First-principles data

- CrOCl (Pmmn): r2SCAN+U+rVV10 area-normalized exfoliation energy 15.2 meV/Å^2
- Na3NdPm2Te6 (C2/m): r2SCAN+rVV10 splitting of the top two valence bands 0.00 eV
- intermetallic MgZrIr (Pnma, #62): r2SCAN meta-GGA average Bader charge of Mg 1.51 e, average Bader charge of Zr 1.50 e, average Bader charge of Ir -3.01 e
- intermetallic CuAuNiSn2 (P3m1, #156): HSE06 hybrid DFT (remark: without LO-TO splitting) highest-frequency Γ mode without LO–TO splitting 209 cm⁻¹
- Ti2TaMoS8 (Imm2), neutral S vacancy (site 1 of 4), 24-atom cell: TM electronic density of states near the Fermi level (within about 0.4 eV) 0.452 states/eV per atom
- non-crystalline Al–Si–Sr–O (30.5 at.% Al, 6.6 at.% Si, 2 at.% Sr and 60.9 at.% O): r2SCAN+rVV10 (remark: a learned potential made the glass) ρ 3.071 g cm⁻³, tensile modulus 129.939 GPa, average number of nearest neighbors per cation 4.584, mean bond length ⟨d⟩ 1.845 angstrom, per-atom formation energy -3.182 eV atom⁻¹
- Nb2Co (I4/mcm), u: 6.7, double counting: fixed, bands: r2scan, kelvin: 600: r2SCAN+DMFT at 600 K with U = 6.7 eV and a fixed double counting proportion of states on the magnetic ions at the poorer edge of the DMFT band gap, defined as 0 if the gap is absent or set by a broad band 0.00 %
- Al2Cd2S2Se3 (P-3m1, #164): rVV10 formation energy from the elements -0.80 eV atom⁻¹
- intermetallic Sr2Rh2Ga (C2/c, #15): r2SCAN meta-GGA CIELAB lightness L* 77, redness (a*) -2, CIELAB b* 3, C* (CIELAB color) 4
- double perovskite Ca2NiO6Os: r2SCAN meta-GGA mass density 6.27 g cm⁻³, energy relative to the most stable decomposition products -30 meV per atom, atomisation energy per atom 5.49 eV atom⁻¹, density of states at the Fermi energy 0.20 per eV per atom
- intermetallic LaPt2Ga (Pnma, #62): r2SCAN meta-GGA atomic volume 19.8 Å3/atom
- BaPd4O8 (barium palladium oxide) (R-3m, #166): r2SCAN meta-GGA computed minimum direct band gap 0.17 eV
- Ba2IrCu (R3m): PBEsol + SOC electron-phonon interaction constant λel-ph 0.09, relative contribution of the three lowest phonon branches to λ 40 %, superconducting transition temperature 0.00 K, Tc (anisotropic) 0.00 K, electronic heat capacity coefficient renormalised by electron-phonon coupling 3.5 mJ/(K² mol of formula units), electronic density of states N(EF) for both spin directions 0.34 per eV per atom
- Cs2ZrSe3 (cesium zirconium selenide) (Cmcm, #63): HSE06, on the structure from r2SCAN, of the electrons alone, at long wavelengths birefringence Δn calculated with HSE06 0.362, HSE06 refractive index 2.080
- intermetallic Pd4Au (Immm, #71): r2SCAN meta-GGA real part of the dielectric function at 633 nm -14, optical dielectric constant (imaginary part, 633 nm) 18
- intermetallic Sr2Ir2In (C2/c, #15): Eliashberg theory (on r2SCAN's linear response, with PBEsol's spin-orbit correction) r2SCAN electronic specific heat coefficient γ, including any spin-orbit correction 12.01 mJ/(mol K²), anisotropic Eliashberg Tc with the r2SCAN functional (incl. SOC correction, if any) 0.4 K, EPC constant λ 0.43, clean-limit λL (r2SCAN, SOC-corrected where applicable) 113 nm, electron–phonon coupling constant times mean square phonon energy (r2SCAN, including any spin–orbit correction) 57 meV², r2SCAN logarithmically averaged phonon energy ħω_log, with the spin-orbit coupling correction if any 9.5 meV
- Fr2KCrCl6 (francium potassium chromium chloride) (Fm-3m, #225): r2SCAN+U+rVV10 number of electrons in occupied 3p states per K atom 6.0, DOS-weighted average of E − E_VBM over occupied K 3p states -11.38 eV, number of electrons in occupied 3d states per Cr atom 4.4, DOS-weighted average of E − E_VBM over occupied Cr 3d states -1.72 eV, number of electrons in occupied 3p states per Cl atom 5.6, DOS-weighted average of E − E_VBM over occupied Cl 3p states -1.25 eV
- Be2SeS (I-42d), interstitial Be: r2SCAN with HSE06 band edges (remark: further charges may be stable) E_ZPL (hole capture, initial charge 0) 2.82 eV, average phonon energy ⟨ħω⟩ for hole trapping at a defect of charge 0 53 meV
- intermetallic LaNi3CuZn (P2/m, #10): r2SCAN meta-GGA second-order elastic constant C44 57.8 GPa, second-order elastic constant C55 43.1 GPa, second-order elastic constant C66 59.3 GPa, second-order elastic constant C15 3.9 GPa, second-order elastic constant C25 -3.9 GPa, second-order elastic constant C35 -13.9 GPa
- NaBaGaSe3 (Pnma): r2SCAN+rVV10 n-type DOS effective mass 0.64 m0, CB effective density of states at 300 K 1.3e+19 cm⁻³, energy separation to the next conduction band 0.05 eV, effective mass (holes) 0.59 m0, hole density-of-states effective mass 2.0 m0, effective density of states in the valence band at 300 K 6.9e+19 cm⁻³
- B2C6Ca (Fmm2, #42): derived from r2SCAN and from AFQMC on cohesion (with the RPA's size correction) AFQMC cohesive energy density 0.5906 eV/Å³
- amorphous Si86B7Zn7 oxide: r2SCAN+rVV10 (remark: a learned potential made the glass; the cells have voids) average Born effective charge of B 2.18 e, average Born effective charge of O -1.62 e, average Born effective charge of Si 3.23 e, average Born effective charge of Zn 1.85 e
- Ca4ZnO5 (calcium zinc oxide) (I4, #79): r2SCAN meta-GGA rms displacement of Ca along c at 298 K 0.074 angstrom, r.m.s. amplitude of thermal vibration of Ca transverse to the c-axis at T = 298 K 0.071 angstrom, rms displacement of Zn along c at 298 K 0.090 angstrom, r.m.s. amplitude of thermal vibration of Zn transverse to the c-axis at T = 298 K 0.114 angstrom, rms displacement of O along c at 298 K 0.083 angstrom, r.m.s. amplitude of thermal vibration of O transverse to the c-axis at T = 298 K 0.085 angstrom
- Mn3Ru6Sn2Sb (manganese ruthenium tin antimonide) (P-3m1, #164): r2SCAN meta-GGA modulus of elasticity in shear 110 GPa, tensile modulus 280 GPa
- BaRh2F12 (barium rhodium fluoride) (P-1, #2): rVV10 largest on-site spin moment 0.988 μB
- intermetallic WPt6Zn (P4/mmm, #123): r2SCAN meta-GGA modulus of hydrostatic compression 259 GPa
- TiVInC (titanium vanadium indium carbide) (P-6m2, #187): r2SCAN meta-GGA number of electrons in occupied 3d states per Ti atom 2.8, Ti 3d-band center vs. EF (occupied states) -2.50 eV, number of electrons in occupied 3d states per V atom 3.8, V 3d-band center vs. EF (occupied states) -2.32 eV, number of electrons in occupied 5s states per In atom 1.1, In 5s-band center vs. EF (occupied states) -5.82 eV
- Ag2Bi2Ca2S3Se3 (Pm, #6): DFT (PBEsol) (remark: doubtful) me* 0.36 m0
- Na2PS4Tl (100) (I-42m, #121), thickness t = 3.5 Å: DFT (PBEsol) valence band maximum below the vacuum level 5.64 eV
- intermetallic Ca2AgGa (Fm-3m, #225): SevenNet-0 (machine-learned potential) lowest zone-centre optic mode frequency (negative when imaginary) 62.23 cm⁻¹
- Lu3ScO6 (lutetium scandium oxide) (R-3, #148): r2SCAN meta-GGA B0 168 GPa
- In3Te (indium telluride) (R-3m, #166): the RPA on the bulk modulus (on r2SCAN's orbitals) B0 (RPA) 38.7 GPa